Simulation summary

DFT (r2SCAN) gives Cs<sub>2</sub>NbF<sub>6</sub> (C2/m) an effective density of states in the valence band at 300 K of 1.9e+21 per cm³.
r2SCAN+U+rVV10 predicts that CsYMnCl<sub>6</sub> (P312) has an effective density of states in the valence band at 300 K of 7.5e+20 per cm³, a separation of the two highest valence bands in the VBM spin channel of 0.00 eV and an energy separation between the spin-up and spin-down valence-band maxima of 1.06 eV.
r2SCAN+U gives Na4CoPd3O8 (C2/m) an effective density of states in the valence band at 300 K of 9.3e+19 per cm³, a separation of the two highest valence bands in the VBM spin channel of 0.13 eV and an energy separation between the spin-up and spin-down valence-band maxima of 0.06 eV.
r2SCAN+rVV10 predicts that CaGaNpCl<sub>6</sub> (P-31c) has an effective density of states in the valence band at 300 K of 1.5e+21 per cm³, a separation of the two highest valence bands in the VBM spin channel of 0.00 eV and an energy separation between the spin-up and spin-down valence-band maxima of 1.22 eV.
r2SCAN+rVV10 predicts that KGdSiTe<sub>4</sub> (P2<sub>1</sub>) has an effective density of states in the valence band at 300 K of 6.5e+19 per cm³, a separation of the two highest valence bands in the VBM spin channel of 0.01 eV and an energy separation between the spin-up and spin-down valence-band maxima of 0.02 eV.
r2SCAN+U predicts that Li<sub>2</sub>Ni(PO<sub>4</sub>)F (Pnma) has an effective density of states in the valence band at 300 K of 1.6e+20 per cm³, a separation of the two highest valence bands in the VBM spin channel of 0.00 eV and an energy separation between the spin-up and spin-down valence-band maxima of 0.07 eV.
r2SCAN+rVV10 gives Cs<sub>3</sub>CeU<sub>2</sub>Te<sub>6</sub> (C2/m) an effective density of states in the valence band at 300 K of 1e+21 per cm³, a separation of the two highest valence bands in the VBM spin channel of 0.00 eV and an energy separation between the spin-up and spin-down valence-band maxima of 1.45 eV.
r2SCAN+U predicts that LiMnF4·H2O (Pnma) has an effective density of states in the valence band at 300 K of 1.2e+20 per cm³, a separation of the two highest valence bands in the VBM spin channel of 0.00 eV and an energy separation between the spin-up and spin-down valence-band maxima of 1.40 eV.